Computed values

- Nd2TeO6 [P2_12_12_1, No. 19]: r2SCAN Te–O nearest-neighbor distance 1.90 Å, Nd–O nearest-neighbor distance 2.34 Å